(001)-oriented Zr2Cu2Si2AsP surface (P4mm), terminated by As over Zr by DFT-r2SCAN → work function 5.23 eV